Task: estimate the a learned potential, harmonic, at constant volume, without any electrons' part, on a structure that the potential relaxed and DFT didn't result for Al<sub>2</sub>Si<sub>2</sub>O<sub>7</sub> in C2/c.
Answer: constant-volume heat capacity C<sub>V</sub> at 298 K (MLIP, harmonic approximation) 164 J/(mol K)

Q: What does PET-MAD, harmonic, at constant volume, on a structure that the potential relaxed and DFT didn't give for AlHf<sub>3</sub>N<sub>5</sub> in C2/m?
A: The constant-volume heat capacity C<sub>V</sub> at 298 K (MLIP, harmonic approximation) is 162.9 J/(mol K).

Q: What does a learned potential, harmonic, at constant volume, without any electrons' part, on a structure that the potential relaxed and DFT didn't give for LaTi<sub>4</sub>Pd<sub>2</sub> in P4/nmm?
A: The constant-volume heat capacity C<sub>V</sub> at 298 K (MLIP, harmonic approximation) is 163.8 J/(mol K).

Task: estimate the PET-OMat, harmonic, at constant volume, on a structure that the potential relaxed and DFT didn't result for RuNbO<sub>5</sub> in P2<sub>1</sub>/c.
Answer: constant-volume heat capacity C<sub>V</sub> at 298 K (MLIP, harmonic approximation) 133.0 J/(mol K)

Q: What does PET-OMat, harmonic, at constant volume, on a structure that the potential relaxed and DFT didn't give for MnAu<sub>6</sub>Zn in C2/m?
A: The constant-volume heat capacity C<sub>V</sub> at 298 K (MLIP, harmonic approximation) is 196.0 J/(mol K).

Q: What does PET-MAD, harmonic, at constant volume, on a structure that the potential relaxed and DFT didn't give for SrCaSc<sub>2</sub>O<sub>5</sub> in Cmcm?
A: The constant-volume heat capacity C<sub>V</sub> at 298 K (MLIP, harmonic approximation) is 180.9 J/(mol K).

Task: estimate the PET-MAD, harmonic, at constant volume, on a structure that the potential relaxed and DFT didn't result for La<sub>2</sub>Mg<sub>2</sub>Te<sub>5</sub> in P-4m2.
Answer: constant-volume heat capacity C<sub>V</sub> at 298 K (MLIP, harmonic approximation) 216.0 J/(mol K)

Task: estimate the a learned potential, harmonic, at constant volume, on a structure that the potential relaxed and DFT didn't result for Mn8Sb16O33 in P1.
Answer: constant-volume heat capacity C<sub>V</sub> at 298 K (MLIP, harmonic approximation) 1134 J/(mol K)

Q: What does a learned potential, harmonic, at constant volume, without any electrons' part, on a structure that the potential relaxed and DFT didn't give for Sr<sub>6</sub>Tl<sub>2</sub>Ga<sub>9</sub>Al<sub>6</sub>Ge<sub>31</sub> in R3 (element: Sr)?
A: The constant-volume heat capacity C<sub>V</sub> at 298 K (MLIP, harmonic approximation) is 1264 J/(mol K).

Q: What does a learned potential, harmonic, at constant volume, without any electrons' part, on a structure that the potential relaxed and DFT didn't give for Ti<sub>5</sub>GaSb<sub>3</sub> in P6<sub>3</sub>/mcm?
A: The constant-volume heat capacity C<sub>V</sub> at 298 K (MLIP, harmonic approximation) is 207.9 J/(mol K).

Q: What does PET-OMat, harmonic, at constant volume, on a structure that the potential relaxed and DFT didn't give for SrScO in P2/m?
A: The constant-volume heat capacity C<sub>V</sub> at 298 K (MLIP, harmonic approximation) is 66.3 J/(mol K).

Q: What does a learned potential, harmonic, at constant volume, without any electrons' part, on a structure that the potential relaxed and DFT didn't give for Sc<sub>2</sub>IrIn<sub>8</sub> in P4/mmm?
A: The constant-volume heat capacity C<sub>V</sub> at 298 K (MLIP, harmonic approximation) is 266 J/(mol K).

Task: estimate the a learned potential, harmonic, at constant volume, without any electrons' part, on a structure that the potential relaxed and DFT didn't result for YAlC in Cmcm (element: C).
Answer: constant-volume heat capacity C<sub>V</sub> at 298 K (MLIP, harmonic approximation) 60.0 J/(mol K)

Q: What does PET-MAD, harmonic, at constant volume, on a structure that the potential relaxed and DFT didn't give for Nb<sub>2</sub>Rh<sub>2</sub>B<sub>3</sub> in P6<sub>3</sub>/mmc?
A: The constant-volume heat capacity C<sub>V</sub> at 298 K (MLIP, harmonic approximation) is 133.0 J/(mol K).

Q: What does PET-OMat, harmonic, at constant volume, on a structure that the potential relaxed and DFT didn't give for NiPtGeO5 in P-1?
A: The constant-volume heat capacity C<sub>V</sub> at 298 K (MLIP, harmonic approximation) is 148.0 J/(mol K).

Task: estimate the PET-MAD, harmonic, at constant volume, on a structure that the potential relaxed and DFT didn't result for Ag<sub>2</sub>HfGeO<sub>5</sub> in Pnma.
Answer: constant-volume heat capacity C<sub>V</sub> at 298 K (MLIP, harmonic approximation) 173.7 J/(mol K)

Q: What does PET-MAD, harmonic, at constant volume, on a structure that the potential relaxed and DFT didn't give for YSbSe<sub>4</sub> in Pmn2<sub>1</sub>?
A: The constant-volume heat capacity C<sub>V</sub> at 298 K (MLIP, harmonic approximation) is 144.0 J/(mol K).

Task: estimate the PET-OMat, harmonic, at constant volume, on a structure that the potential relaxed and DFT didn't result for MgRu<sub>2</sub>O<sub>5</sub> in Pmn2<sub>1</sub>.
Answer: constant-volume heat capacity C<sub>V</sub> at 298 K (MLIP, harmonic approximation) 147.2 J/(mol K)

Task: estimate the a learned potential, harmonic, at constant volume, without any electrons' part, on a structure that the potential relaxed and DFT didn't result for RbIn<sub>2</sub>Sn<sub>2</sub> in I4/mmm.
Answer: constant-volume heat capacity C<sub>V</sub> at 298 K (MLIP, harmonic approximation) 122.5 J/(mol K)

Task: estimate the PET-OMat, harmonic, at constant volume, on a structure that the potential relaxed and DFT didn't result for Y2RuO5 in C2/m.
Answer: constant-volume heat capacity C<sub>V</sub> at 298 K (MLIP, harmonic approximation) 160.0 J/(mol K)

Q: What does a learned potential, harmonic, at constant volume, without any electrons' part, on a structure that the potential relaxed and DFT didn't give for AgPbI<sub>3</sub> in Cmc2<sub>1</sub>?
A: The constant-volume heat capacity C<sub>V</sub> at 298 K (MLIP, harmonic approximation) is 123.5 J/(mol K).

Task: estimate the PET-MAD, harmonic, at constant volume, on a structure that the potential relaxed and DFT didn't result for LaScHfO5 in Fdd2.
Answer: constant-volume heat capacity C<sub>V</sub> at 298 K (MLIP, harmonic approximation) 158.4 J/(mol K)

Q: What does a learned potential, harmonic, at constant volume, without any electrons' part, on a structure that the potential relaxed and DFT didn't give for Sr<sub>7</sub>Mg<sub>2</sub>Cd<sub>14</sub>SnAs<sub>16</sub> in P-3m1 (element: Sn)?
A: The constant-volume heat capacity C<sub>V</sub> at 298 K (MLIP, harmonic approximation) is 964 J/(mol K).

Q: What does a learned potential, harmonic, at constant volume, without any electrons' part, on a structure that the potential relaxed and DFT didn't give for SrNi<sub>7</sub> in P-3 (element: Sr)?
A: The constant-volume heat capacity C<sub>V</sub> at 298 K (MLIP, harmonic approximation) is 184.8 J/(mol K).

Task: estimate the a learned potential, harmonic, at constant volume, without any electrons' part, on a structure that the potential relaxed and DFT didn't result for Na<sub>4</sub>CaFe<sub>3</sub>P<sub>4</sub>O<sub>16</sub> in Pm.
Answer: constant-volume heat capacity C<sub>V</sub> at 298 K (MLIP, harmonic approximation) 487 J/(mol K)

Q: What does a learned potential, harmonic, at constant volume, without any electrons' part, on a structure that the potential relaxed and DFT didn't give for Ba<sub>2</sub>Pd<sub>7</sub> in R-3m?
A: The constant-volume heat capacity C<sub>V</sub> at 298 K (MLIP, harmonic approximation) is 217.8 J/(mol K).

Task: estimate the a learned potential, harmonic, at constant volume, without any electrons' part, on a structure that the potential relaxed and DFT didn't result for HfGeS<sub>3</sub> in Pnma.
Answer: constant-volume heat capacity C<sub>V</sub> at 298 K (MLIP, harmonic approximation) 113.5 J/(mol K)

Q: What does a learned potential, harmonic, at constant volume, without any electrons' part, on a structure that the potential relaxed and DFT didn't give for W5Mn2B6 in Amm2?
A: The constant-volume heat capacity C<sub>V</sub> at 298 K (MLIP, harmonic approximation) is 244 J/(mol K).

Task: estimate the PET-MAD, harmonic, at constant volume, on a structure that the potential relaxed and DFT didn't result for ZrMo<sub>2</sub>N<sub>4</sub> in Pbcm.
Answer: constant-volume heat capacity C<sub>V</sub> at 298 K (MLIP, harmonic approximation) 122.5 J/(mol K)

Q: What does a learned potential, harmonic, at constant volume, without any electrons' part, on a structure that the potential relaxed and DFT didn't give for Lu<sub>2</sub>Ta<sub>3</sub>N<sub>4</sub> in P6<sub>3</sub>/mmc?
A: The constant-volume heat capacity C<sub>V</sub> at 298 K (MLIP, harmonic approximation) is 176.4 J/(mol K).

Q: What does PET-MAD, harmonic, at constant volume, on a structure that the potential relaxed and DFT didn't give for Cu2Pd3Te4 in R-3m?
A: The constant-volume heat capacity C<sub>V</sub> at 298 K (MLIP, harmonic approximation) is 218.7 J/(mol K).

Q: What does a learned potential, harmonic, at constant volume, without any electrons' part, on a structure that the potential relaxed and DFT didn't give for Sr<sub>7</sub>Mg<sub>5</sub>Cd<sub>12</sub>As<sub>16</sub> in Cm (element: Mg)?
A: The constant-volume heat capacity C<sub>V</sub> at 298 K (MLIP, harmonic approximation) is 956 J/(mol K).